Calculated properties

When silica in C2/c is calculated with AM05, the cell volume V (Z = 8) is 378.7 Å³ and the volume per atom is 15.78 Å³.